Computed values

BaPt2Si4 (I4/mmm)
functional: r2SCAN meta-GGA
density of states at the Fermi level: 0.47 per eV per atom

La2Rh3Ir (R-3m)
functional: r2SCAN meta-GGA
density of states at the Fermi level: 0.39 per eV per atom

NO7Te2 (Pnma)
functional: r2SCAN+rVV10
density of states at the Fermi level: 0.21 per eV per atom

BaBiSb (Cmcm)
functional: r2SCAN+rVV10
density of states at the Fermi level: 0.26 per eV per atom